Calculations on YAgSSe (P21) with MACE-MPA-0+D3(BJ) (machine-learned potential) yield a bulk modulus K of 63 GPa.